P-62m TaN(11-20) on P63/mmc C(0001) was studied in r2SCAN+rVV10, where its minimum atom–atom distance between film and substrate equals 3.13 Å.